La6Ge2Bi (Immm) / DFT (r2SCAN) / electrons per atom (filled shells, La 5d): 2.2 / band centre from the Fermi level (filled shells, La 5d): -1.39 eV / electrons per atom (filled shells, La 4f): 0.1 / band centre from the Fermi level (filled shells, La 4f): -1.21 eV / electrons per atom (filled shells, Ge 4s): 1.3 / band centre from the Fermi level (filled shells, Ge 4s): -8.16 eV